Computed values

monoclinic TaPt3Cu [C2/c] / r2SCAN meta-GGA / shortest Pt–Cu distance: 2.69 angstrom / shortest Ta–Pt distance: 2.69 angstrom / closest Pt–Pt contact distance: 2.73 angstrom
tetragonal Ag15In4Sb [P4/mmm] / r2SCAN meta-GGA / shortest Ag–In distance: 2.95 angstrom / shortest Ag–Sb distance: 2.97 angstrom
orthorhombic La2MgAl [Imm2] / r2SCAN meta-GGA / shortest Mg–Al distance: 2.81 angstrom / shortest La–Al distance: 3.35 angstrom / shortest La–Mg distance: 3.38 angstrom
LiIn3Cl6 [Fm-3m] / r2SCAN+rVV10 / shortest Li–Cl distance: 2.49 angstrom / shortest In–Cl distance: 2.50 angstrom
monoclinic CsHgBr2F [P2_1/m] / r2SCAN+rVV10 / shortest Hg–F distance: 2.12 angstrom / shortest Hg–Br distance: 2.52 angstrom / shortest Cs–F distance: 2.86 angstrom
tetragonal CaAu2Si2 [P4/nmm] / r2SCAN meta-GGA / shortest Au–Si distance: 2.43 angstrom / shortest Ca–Si distance: 3.23 angstrom
tetragonal Mg2ZrRh4Sn [P4/mmm] / r2SCAN meta-GGA / shortest Mg–Rh distance: 2.73 angstrom / shortest Rh–Sn distance: 2.73 angstrom / shortest Zr–Rh distance: 2.75 angstrom
tetragonal ScFeAl5 [P4/mmm] / r2SCAN meta-GGA / shortest Fe–Al distance: 2.45 angstrom / closest Al–Al contact distance: 2.61 angstrom / shortest Sc–Al distance: 2.90 angstrom